First-principles data

Within r2SCAN meta-GGA, trigonal CsRuInH6 (P312) is found to have an unsigned quadrupole coupling constant (QCC) of Ru of 1.19 MHz, a highest zero-field quadrupole resonance frequency of the Ru nuclei of 0.356 MHz, an indium electric field gradient (Vzz) of 28.6 ×10²¹ V/m², a η of the EFG at In of 0.00, an unsigned quadrupole coupling constant (QCC) of In of 534 MHz and a highest zero-field quadrupole resonance frequency of the In nuclei of 88.9 MHz.
monoclinic K2CeHfS4 (P2/m) was studied in r2SCAN+rVV10, where its maximum local spin magnetic moment μ_spin within a sphere equals 0.99 Bohr magnetons.
Within r2SCAN+rVV10, C4H11NO6P2 (P-1) is found to have an energy separation between the two highest valence bands of 0.13 eV.
Y8Ge5Sb (I-4) was studied in r2SCAN meta-GGA, where its mass density equals 5.62 g/cm³, its E_hull (compound itself excluded from the hull) equals 19 meV per atom, its atomization energy per atom equals 4.96 eV atom⁻¹ and its density of states at the Fermi level equals 0.58 per eV per atom.
ZnBeTeSe (R3m) was studied in HSE06+D3, where its mean atomic volume equals 22 Å^3/atom.
monoclinic Rh2GeSi (P2_1/m) was studied in r2SCAN meta-GGA, where its C46 equals -3.0 GPa.
Within HLE17, orthorhombic Ag2O3 (Fdd2) ([001] axis strained uniaxially by +1.5%) is found to have a calculated minimum direct band gap of 0.844 eV.
Mg substituting for In (site 3 of 5) in Ca3In12Sn (P4/mmm) (1 in 24) was studied in r2SCAN+rVV10, where its substitution energy E_sub equals 0.2 eV.
Within DFT (PBEsol), rhombohedral BiTlF6 (R-3) (under biaxial strain of -1.2% in the (10-10) plane) is found to have a softest optical mode frequency at q = 0 (negative if unstable) of 70.66 cm⁻¹, a mean clamped-ion dielectric constant of 3.111 and a directionally averaged long-wavelength refractive index of 1.764.
monoclinic Rb2CaCu2Cl6 (C2/m) was studied in r2SCAN+rVV10, where its distance to the convex hull equals 46 meV per atom, its atomization energy per atom equals 3.64 eV atom⁻¹ and its mass density equals 3.08 g/cm³.
trigonal Mg2SiO4 (P-3m1) ([1-100] axis strained uniaxially by +2.4%) was studied in HSE06 hybrid DFT, where its calculated band gap Eg equals 6.6 eV. As measured, unstrained Mg2SiO4 (forsterite, Pnma) has a band gap of 8.7 eV (300 K, normal-incidence specular reflectance).
Within r2SCAN meta-GGA, orthorhombic Ti3SnO8 (Immm) is found to have an energy separation between the two highest valence bands of 0.51 eV.
orthorhombic ScZnGe (Pnma) was studied in r2SCAN meta-GGA, where its unsigned quadrupole coupling constant (QCC) of Zn equals 7.12 MHz, its highest zero-field quadrupole resonance frequency of the Zn nuclei equals 2.12 MHz, its germanium electric field gradient (Vzz) equals 8.17 ×10²¹ V/m², its η of the EFG at Ge equals 0.24, its unsigned quadrupole coupling constant (QCC) of Ge equals 38.7 MHz and its highest zero-field quadrupole resonance frequency of the Ge nuclei equals 6.42 MHz.
Within HSE06 hybrid DFT, tetragonal ErFe2Si2 (I4/mmm) (under biaxial strain of -1% in the (001) plane) is found to have a calculated band gap Eg of 0.0 eV.
FrLiCO3 (P21/c) was studied in r2SCAN meta-GGA, where its carbon electric field gradient (Vzz) equals 3.03 ×10²¹ V/m² and its η of the EFG at C equals 0.11.
Within Boltzmann equation in PET-MAD, on a structure that the potential relaxed and DFT didn't, cubic MgAl2O4 (Fd-3m) (temperature: 300) is found to have a fractional contribution of the wave-like channel to κph at T = 300 K from the BTE using a machine-learning potential (MLP) of 3.38 %, a relative contribution of four-phonon processes to the scattering of heat-carrying modes at 300 K, from the Boltzmann transport equation with a machine-learned potential of 2.2 %, a cutoff MFP giving half of the total lattice thermal conductivity at 300 K by the BTE with a machine-learned force field of 69.8 nm, a lattice thermal conductivity κa at 300 K (Boltzmann transport, ML potential) of 33.72 W/(m·K), a κ_lat along the b axis at 300 K from the phonon Boltzmann equation with a machine-learned potential of 33.72 W/(m·K) and a c-axis lattice thermal conductivity at 300 K from the Boltzmann transport equation with a machine-learned potential of 33.72 W/(m·K). Experiment gives it a thermal conductivity of 15.1 W/(m K) (spinel, ceramic) and a thermal conductivity of 14.6 W/(m K) (spinel, 300 K).
monoclinic Mg4Ag5Ga2 (P2/m) was studied in r2SCAN meta-GGA, where its interband part of Im ε(ω) at a photon energy of 3 eV equals 6.9 and its interband part of Im ε(ω) at a photon energy of 5 eV equals 2.5.
orthorhombic CsEuBr3 (Pnma) was studied in r2SCAN+rVV10, where its electron effective mass along a equals 0.35 m_e, its electron effective mass me* along the b direction equals 0.37 m_e and its electron effective mass me* along the c direction equals 0.39 m_e.
Holes in orthorhombic In3VO7 (Cmcm) was studied in r2SCAN+SOC, where its (PF/τ)_max (300 K) equals 21 ×10¹⁰ W/(m K² s), its (PF/τ)_max (600 K) equals 32 ×10¹⁰ W/(m K² s) and its (PF/τ)_max (900 K) equals 34 ×10¹⁰ W/(m K² s).
monoclinic Zr3Te4 (C2/m) was studied in r2SCAN+rVV10, where its Zr 4d contribution to N(EF) in states per eV per Zr atom equals 0.98, its Te 5s contribution to N(EF) in states per eV per Te atom equals 0.004 and its Te 5p contribution to N(EF) in states per eV per Te atom equals 0.11.
Within r2SCAN meta-GGA, orthorhombic HfPdAl (Pnma) is found to have a spectral extent of optical hyperbolicity of 0.00 eV and a mean imaginary part of the interband dielectric function from 800 to 2500 nm of 39.
Within DFT-LDA, Ta2Ni2AlIn (P-4m2) is found to have a ΔHf of -0.2 eV atom⁻¹.
Within r2SCAN meta-GGA, orthorhombic Mn2Ir3Al (Cmmm) is found to have a mass density of 14.33 g/cm³, an E_hull (compound itself excluded from the hull) of 27 meV per atom, an atomization energy per atom of 5.87 eV atom⁻¹ and a density of states at the Fermi level of 0.31 per eV per atom.
Within r2SCAN meta-GGA, the (110) surface plane of cubic Fe2VGa (Fm-3m) (top layer Fe2VGa, then Fe2VGa) is found to have a direction-averaged surface stress (tensile positive) of 2.0 N/m.